Calculated properties

When NpRu2Si2 (I4/mmm, #139) is calculated with r²SCAN, the conventional cell volume (10 atoms) is 167.7 Å³.

We ran PBE on O4SiSn (Cmmm, #65) and found that its conventional cell volume is 123.6 Å³ and its number of formula units Z is 2.

When PdNi7 (C2/m) is calculated with PET-OMat-S (machine-learned potential), the conventional cell volume (16 atoms) is 182.5 Å³.

We ran HSE06 on Mg4GeS6 (Cc) and found that its unit cell volume is 976.4 Å³ and its number of atoms in the cell is 44.